Simulation summary

* SrGeTeO₆ in P312, no. 149: r2SCAN+rVV10 ρ_calc 5.31 g/cm3, energy relative to competing phases -54 meV atom⁻¹, E_coh 4.88 eV/atom
* TiRu in Pm-3m, on the lattice of HfRu: PBEsol electronic density of states near the Fermi level (within about 0.2 eV) 0.266 states/eV per atom, mean carrier speed at the Fermi energy 6.146 10⁵ m/s, Voigt–Reuss–Hill shear modulus 71.41 GPa, Young's modulus (Voigt–Reuss–Hill average) 176.0 GPa, elastic tensor component C11 261.2 GPa, elastic tensor component C12 33.70 GPa
* YRu2P2 in I4/mmm: r2SCAN room-temperature resistivity 21.2 micro-ohm cm
* K₄Cl₃F in Pm3̄m, no. 221: PBE electron effective mass m* 0.49 m_e
* CdZnGeS₄ in I4̄, no. 82: perturbation theory (r2SCAN) high-frequency dielectric constant used as input to AMSET 5.6
* Ti₂TaVC₄ in I4/mmm, no. 139: r2SCAN ρ_calc 7.72 g/cm3, E_coh 7.37 eV/atom, electronic DOS g(EF) 0.35 per eV per atom
* Rh₄Ir₂AsP₂ in I4mm, no. 107: PBEsol atomic volume 14.3 Å³ per atom
* Pa₃As₄ in I4̄3d, no. 220: r2SCAN net spin moment 0.41 μB per atom
* Sc₂BeC₂ in I4/mmm, no. 139: r2SCAN+rVV10 atomic volume 12.6 Å³ per atom
* Li2MgSnSe4 in I-4: r2SCAN+rVV10 heat of formation -1.09 eV/atom
* FeAuF5 in P-1: r2SCAN+U net spin moment 0.00 μB per atom
* Fe6PtNi in P-6m2: r2SCAN net spin moment 2.34 μB per atom
* BaMg₄Si₂H₂ in P4₂/mnm, no. 136: r2SCAN ρ_calc 2.85 g/cm3, E_coh 2.82 eV/atom, electronic DOS g(EF) 0.019 per eV per atom
* ScCuS₂ in P3m1, no. 156: PBEsol (remark: without LO-TO splitting) ω_max(Γ) 372 1/cm
* NaC₄N₃ in P6₃/mmc, no. 194, non-spin-polarized: r2SCAN ρ_calc 2.42 g/cm3, E_coh 5.72 eV/atom
* Ni₃IrTa₂Te₄ in P2₁/m, no. 11: r2SCAN+rVV10 ρ_calc 10.11 g/cm3, energy relative to competing phases 47 meV atom⁻¹, E_coh 5.30 eV/atom, electronic DOS g(EF) 0.44 per eV per atom
* GeIr₂Se₂S in Pc, no. 7: r2SCAN+rVV10 ρ_calc 10.49 g/cm3, energy relative to competing phases -19 meV atom⁻¹, E_coh 5.13 eV/atom
* w-BN in P63mc: AM05 hole effective mass (harmonic mean over directions) 0.692 m_e
* tetragonal LaC₂, under an applied pressure of 12 GPa: PET-OMat-S (machine-learned potential) (remark: without LO-TO splitting) ω_max(Γ) 1680 1/cm
* W₂MoCrN₄ in P3̄m1, no. 164, Ni dopant on a Cr site, 1-in-4 replacement: LDA electronic density of states near the Fermi level (within about 0.4 eV) 0.481 states/eV per atom, DOS spin polarization near EF 2.02 %, net spin magnetic moment per cell 3.313 μ_B, largest on-site spin moment 0.778 μ_B
* Tl₃In₂Cl₇ in P1̄, no. 2: optB86b-vdW net spin moment 0.00 μB per atom
* LaRu₂Si₂ in I4/mmm, no. 139: PBE net spin moment 0.00 μB per atom
* TiZr₂N₃ in I4/mmm, no. 139: r2SCAN heat of formation -1.89 eV/atom
* NiRh2Sn2 in P-6m2: r2SCAN bulk modulus 166 GPa